{"compound": "vanadium indium germanide V₆InGe", "space_group": "Pm3̄", "method": "r2SCAN", "mean Bader atomic volume of vanadium [Å3]": 12.9, "mean Bader atomic volume of indium [Å3]": 21.1, "mean Bader atomic volume of germanium [Å3]": 20.1}
{"compound": "CsCmS₂", "space_group": "R3̄m", "method": "r²SCAN+rVV10", "mean Bader atomic volume of cesium [Å3]": 35.8, "average QTAIM atomic volume of Cm [Å3]": 19.9, "mean Bader atomic volume of sulfur [Å3]": 31.9}
{"compound": "Hf₅MoRu₄ intermetallic", "space_group": "P4/mmm", "method": "r2SCAN", "mean Bader atomic volume of hafnium [Å3]": 13.2, "mean Bader atomic volume of molybdenum [Å3]": 20.9, "mean Bader atomic volume of ruthenium [Å3]": 21.1}
{"compound": "bismuth sulfide Bi₃S₄", "space_group": "R3̄m", "method": "r²SCAN+rVV10", "mean Bader atomic volume of bismuth [Å3]": 24.0, "mean Bader atomic volume of sulfur [Å3]": 27.8}